Calculated properties

Pb2TmSbO6 in C2/m, #12 was studied in r²SCAN, where its C46 equals -23.6 GPa. Within r2SCAN with HSE06 band edges, H at an interstitial site (H_i) in Sr5Ge2N6 in C2/c, #15 (in equilibrium with the phases into which the crystal would decompose) is found to have a defect formation energy ΔHD,q (q = +1, EF = EV) of -0.82 eV and a defect formation energy ΔHD,q (q = -1, EF = EV) of 3.30 eV. the yttrium manganese sulfide Y3MnS6 in Cmc21, #36 was studied in HSE, where its calculated Eg equals 0.83 eV. Within r²SCAN, the bismuth gallium aluminum oxide Bi2Ga2Al2O9 in Pbam, #55 is found to have an electron effective mass for density of states calculations of 0.67 m_e, an electron effective density of states (Nc) at 300 K of 1.4e+19 cm⁻³, an energy separation to the next conduction band of 0.80 eV, a hole mass of 2.3 m_e, a hole density-of-states effective mass of 3.4 m_e and a 300 K effective density of valence-band states NV of 1.6e+20 cm⁻³.